| crystal | space group | method | VB1–VB2 splitting [eV] |
|---|---|---|---|
| K₂TbDyS₄ | P2/m | r²SCAN+rVV10 | 0.00 |